{"compound": "SrAuGa6", "space_group": "P4/mmm, #123", "method": "MS-PBEl", "unit cell volume (8 atoms) [Å³]": 161.8, "volume per atom [Å³]": 20.23}
{"compound": "Au2BrCl", "space_group": "I-4m2, #119", "method": "PET-MAD-S 1.6+D3(BJ) (machine-learned potential)", "unit cell volume [Å³]": 416.2, "number of formula units Z": 4}
{"compound": "Ga3PAs2", "space_group": "P63mc, #186", "method": "GFN1-xTB (tight binding)", "unit cell volume (12 atoms) [Å³]": 281.4}
{"compound": "BaSr2Zr3O9", "space_group": "P-3m1, #164", "method": "rigid-ion Morse (force field)", "unit cell volume (Z = 1) [Å³]": 217.7}